Calculated properties

| Formula | Space group | Theory | Energy above hull [meV/atom] | Cohesive energy [eV/atom] | States at Fermi level [per eV per atom] | Unenhanced Sommerfeld coefficient [mJ/(mol K²)] | Density [g/cm³] | Formation energy with spin-orbit coupling [eV/atom] |
|---|---|---|---|---|---|---|---|---|
| La6Os2PtBr3 | C2/m | r2SCAN+rVV10 | 0.0 | 5.58 | 0.38 | 10.8 | 7.74 | -1.132 |